Simulation summary

GeO<sub>5</sub>TiZn in C2/c
functional: PBEsol
formation enthalpy: -2.2 eV per atom

CrO<sub>4</sub>Sc in I4<sub>1</sub>/amd, started as Fddd
functional: r2SCAN
formation enthalpy: -2.7 eV per atom

Cu<sub>4</sub>GeTe<sub>5</sub> in R-3m
functional: optB88-vdW
remark: doubtful: it includes the strain energy of another functional's geometry
formation enthalpy: 0.0 eV per atom

Fe<sub>5</sub>V<sub>3</sub>Zn<sub>2</sub> in Pmma
functional: r2SCAN
formation enthalpy: -0.1 eV per atom